Simulation summary

TiAg5 (P4/mmm), on the lattice of ZrAg5; HISS; density of states within about 0.2 eV of the Fermi level 0.331 states/eV per atom; spin polarisation near the Fermi level 6.93 %; largest spin moment on one atom 1.347 μB
La2PdSn3 (Cm); HSE06 (remark: doubtful: it includes the strain energy of another functional's geometry); energy of formation -0.9 eV/atom
orthorhombic PtSi (Pnma), +2% uniaxial strain along [001], other dimensions held; PBEsol; density of states within about 0.2 eV of the Fermi level 0.250 states/eV per atom; energy relative to the unstrained cell 5.618 meV/atom; uniaxial stress, positive in tension 5.733 GPa
CdSr2IrO5 (Immm); PBEsol; volume 14 Å³/atom
BiSb7Te12 (C2/m), missing Te atom (V_Te), site 8j at 0.03 0.38 0.35; r²SCAN+rVV10 with HSE06 band edges (remark: further charges may be stable); transition level above valence band (+2/0) 0.17 eV; transition level below conduction band (+2/0) 0.32 eV
Tl2Ag2UTe4 (C2/m); r²SCAN+rVV10; energy above hull 0.0 meV/atom; cohesive energy 3.54 eV/atom; density 8.24 g/cm³; formation energy with spin-orbit coupling -0.498 eV/atom
Ga2TeSe4 (I4/m), interstitial H, in the growth that favours it most; r²SCAN+rVV10 with HSE06 band edges; formation energy with Fermi level at valence band top (charge +1) 0.36 eV; formation energy with Fermi level at valence band top (charge 0) 1.70 eV; formation energy with Fermi level at valence band top (charge -1) 3.10 eV
Mg3Zn2In2 (C2/m); r2SCAN; reflectance (450 nm) 81 %; reflectance (550 nm) 79 %; reflectance (633 nm) 74 %; reflectance (650 nm) 74 %
Sn3H12GaN (R3m); r²SCAN+D3(BJ) (remark: doubtful: two programs disagree under rVV10); lowest optical phonon at the zone centre (negative if imaginary) -73.73 cm⁻¹
Zr6CS3 (P2_1/c); r2SCAN; nearest neighbours (Zr–C) 2.28 Å; nearest neighbours (Zr–S) 2.54 Å
CaAl2O4 (P2_1); r2SCAN; static permittivity 9
Ba2RuPtGa6 (R-3m); r2SCAN; resistivity times mean free path along worst axis 40.3 ×10⁻¹⁶ Ω m²
Sr2PdSi3 (P6/mmm); r2SCAN; states at the Fermi level per eV per atom of its element (Sr 4d) 0.28; states at the Fermi level per eV per atom of its element (Pd 4d) 0.17; states at the Fermi level per eV per atom of its element (Si 3p) 0.35
Mg4HfTe6 (P-31m); r²SCAN+rVV10; density 5.73 g/cm³; energy above competing phases 75 meV/atom; cohesive energy 3.57 eV/atom
Ba3Cu6SiGe2 (C2/m), +1.5% biaxial strain in the (001) plane; HSE06; density of states within about 0.4 eV of the Fermi level 0.290 states/eV per atom; mean in-plane stress, positive in tension 2.179 GPa
BaNiSn3 (I4mm); r2SCAN; colour CIELAB (L*) 80; colour CIELAB (a*) 2; colour CIELAB (b*) 1; colour CIELAB (C*) 2
Mg13Al14 (Im-3m); r2SCAN; unscreened plasma energy of free electrons 7.11 eV; lowest plasmon 13.55 eV; plasmonic quality −ε1/ε2 at 633 nm 2.5; sunlight absorbed by an opaque piece 10 %; daylight through a 10 nm film 14 %; mean interband ε2 from 800 to 2500 nm 68
Cr2CoB2 (P4/mbm); r2SCAN; states at the Fermi level per eV per atom of its element (Cr 3d) 0.84; states at the Fermi level per eV per atom of its element (Co 3d) 0.43; states at the Fermi level per eV per atom of its element (B 2p) 0.089
CuHgSeBr (Pmma), native Br interstitial (Br_i); r²SCAN+rVV10 with HSE06 band edges; unpaired electrons (charge +1) 0.00; unpaired electrons (charge 0) 1; unpaired electrons (charge -1) 0.00
Mg2IrAl (P6_3/mmc); r2SCAN (remark: metallic, and in good metals electrons carry most of the heat); bulk over shear modulus 2.27; longitudinal sound speed 5.05 km/s; transverse sound speed 2.66 km/s; mean sound speed 2.98 km/s; Debye temperature 342 K; minimum lattice thermal conductivity 0.86 W/(m K)
LaMoN3 (C2/c), free holes; r²SCAN + spin-orbit coupling; Seebeck coefficient at 900 K (doping 1e+18 per cm³) 839 μV/K; Seebeck coefficient at 900 K (doping 1e+19 per cm³) 641 μV/K; Seebeck coefficient at 900 K (doping 1e+20 per cm³) 443 μV/K; Seebeck coefficient at 900 K (doping 1e+21 per cm³) 246 μV/K
PtTaBr6 (C2/m); rev-vdW-DF2; volume 29 Å³/atom
W6Mo2Cr (Fmmm); r2SCAN; mean Bader charge (W) -0.08 e; mean Bader charge (Mo) 0.05 e; mean Bader charge (Cr) 0.36 e
NiO (R-3m), -2.25% uniaxial strain along [11-20]; MS0; largest spin moment on one atom 1.597 μB; vs expt.: unstrained NiO (rhombohedral, R-3m): ordered moment 2 μB (for Ni, neutron diffraction)